Calculated properties

According to r²SCAN+rVV10, amorphous 46.5In₂O₃–42.5ZnO–11Ga₂O₃ (mol%) (remark: a learned potential made the glass) has an isochoric specific heat capacity from harmonic phonons at 500 K of 0.460 J g⁻¹ K⁻¹ and an isochoric specific heat capacity from harmonic phonons at 600 K of 0.473 J g⁻¹ K⁻¹.
According to r²SCAN+rVV10, amorphous Si₀.₈₇Sr₀.₁₃O₀.₄₆₂N₀.₉₃₉ (remark: a learned potential made the glass) has an isochoric specific heat capacity from harmonic phonons at 500 K of 0.837 J g⁻¹ K⁻¹ and an isochoric specific heat capacity from harmonic phonons at 600 K of 0.893 J g⁻¹ K⁻¹.
At the r²SCAN+rVV10 level, amorphous 49.2Ga₂O₃–12.1In₂O₃–21ZnO–17.7SiO₂ (mol%) (remark: a learned potential made the glass) shows an isochoric specific heat capacity from harmonic phonons at 100 K of 0.205 J g⁻¹ K⁻¹, an isochoric specific heat capacity from harmonic phonons at 150 K of 0.301 J g⁻¹ K⁻¹, an isochoric specific heat capacity from harmonic phonons at 200 K of 0.376 J g⁻¹ K⁻¹, an isochoric specific heat capacity from harmonic phonons at 250 K of 0.434 J g⁻¹ K⁻¹, an isochoric specific heat capacity from harmonic phonons at 300 K of 0.478 J g⁻¹ K⁻¹ and an isochoric specific heat capacity from harmonic phonons at 400 K of 0.537 J g⁻¹ K⁻¹.
According to r²SCAN+rVV10, amorphous Si80Mg20 oxide (remark: a learned potential made the glass) has an isochoric specific heat capacity from harmonic phonons at 100 K of 0.268 J g⁻¹ K⁻¹, an isochoric specific heat capacity from harmonic phonons at 150 K of 0.427 J g⁻¹ K⁻¹, an isochoric specific heat capacity from harmonic phonons at 200 K of 0.559 J g⁻¹ K⁻¹, an isochoric specific heat capacity from harmonic phonons at 250 K of 0.668 J g⁻¹ K⁻¹, an isochoric specific heat capacity from harmonic phonons at 300 K of 0.759 J g⁻¹ K⁻¹ and an isochoric specific heat capacity from harmonic phonons at 400 K of 0.896 J g⁻¹ K⁻¹.